First-principles data

We ran HSE on RuCu2O5 in P1 and found that its cell volume V is 168.2 Å³, its number of formula units Z is 2 and its volume per atom is 10.51 Å³. We ran GGA-PBE on Al2CaS4 in I-4 and found that its cell volume V is 333.5 Å³ and its number of atoms in the cell is 14.